DFT results

compound & symmetry & theory & result \\
\hline
tetragonal PbGeAs$_{2}$ & I-42d, tetragonal & PET-OMAD-S (machine-learned potential) & cell volume (Z = 4) 421.4 Å³ \\
orthorhombic CsHg$_{2}$TlSe$_{4}$ & I222, orthorhombic & LAK & unit cell volume 588.6 Å³; number of formula units Z 2 \\
MgLu2S3 & P-3m1 & hybrid DFT (HSE06) & unit-cell volume (6 atoms) 113.9 Å³ \\
monoclinic ZrTi$_{3}$O$_{8}$ & Pm, monoclinic & DFT-PBEsol & unit cell volume 210.3 Å³; number of formula units Z 1 \\
monoclinic C$_{9}$H$_{21}$Bi & Pc, monoclinic & r²SCAN+rVV10 & unit cell volume 535.7 Å³; number of formula units Z 2 \\
monoclinic Ca$_{2}$WMoO$_{8}$ & C2, monoclinic & PET-MAD-S 1.6+D3(BJ) (machine-learned potential) & volume of the unit cell (24 atoms) 322.6 Å³; volume per atom 13.44 Å³ \\
SnZrSe3Te & P3m1 & rVV10 & unit-cell volume 167.8 Å³; number of atoms in the cell 6; volume per atom 27.96 Å³ \\
monoclinic SnPt$_{3}$Te$_{8}$ & P2/m, monoclinic & MACE-MPA-0 (machine-learned potential) & conventional cell volume 327.6 Å³; number of formula units Z 1 \\
YCd2 & P6/mmm & DFT-PBE & cell volume (Z = 1) 73.67 Å³ \\
CaMg4La & F-43m & DFT-PBE & unit cell volume (24 atoms) 675.1 Å³; volume per atom 28.13 Å³ \\
orthorhombic YRe$_{2}$SiC & Cmcm, orthorhombic & DFT-PBE & unit cell volume (Z = 4) 313.1 Å³ \\
monoclinic Ba$_{2}$Au$_{6}$GeSi & C2/m, monoclinic & DFT (r2SCAN) & volume of the conventional unit cell 479.2 Å³; number of formula units Z 2; volume per atom 23.96 Å³ \\